Formula	Symmetry	System	Theory	Volume [Å³/atom]
tetragonal LaYV2O8	I-4, No. 82	-1% biaxial strain parallel to (100)	PBEsol	12.3